DFT results

interfacial Be occupying the Ga site in the HfN(111)/GaN(0001) junction (2.85·10¹⁴ at./cm²) was studied in r2SCAN (remark: another sort of site lies lower; a lone dopant may differ; an idealized interface; this method failed its lab check on Si and Ge), where its dopant-induced shift of the electron Schottky barrier equals 0.89 eV.

Within HSE06, (010)-oriented NiGe contact on (001)-oriented germanium, with arsenic substituted for germanium at the interface (1.55·10¹⁴ at./cm²) (remark: a coarse k-mesh; an idealized interface; the same calculation in r2SCAN failed its lab check) is found to have a dopant-induced shift of the electron Schottky barrier of -0.05 eV.

substitutional Y on the Ni site at the NiSi(001)/Si(001) interface (0.56·10¹⁴ at./cm²) was studied in r2SCAN (remark: another sort of site lies lower; an idealized interface; this method failed its lab check), where its dopant-induced shift of the electron Schottky barrier equals -0.11 eV.

(11-21)-oriented Er3Si5 contact on (001)-oriented silicon, with antimony substituted for silicon at the interface (1.69·10¹⁴ at./cm²) was studied in HSE06 (remark: a nearly equal site gives another shift; a coarse k-mesh; a lone dopant may differ; an idealized interface; the same calculation in r2SCAN failed its lab check), where its dopant-induced shift of the electron Schottky barrier equals -0.44 eV.